Calculated properties

When the neutral point defect La_In in trigonal In3AgRh2La3 (P31m) (27-atom supercell, elemental reference states) is calculated with PBEsol, the formation energy is 0.6 eV.